When K2RhF6 in P-3m1 is calculated with HSE06, the maximum local spin moment is 0.801 μB.
We ran HSE06 on Mn1 O4 Ta1 in P2/c and found that its maximum local spin moment is 3.748 μB.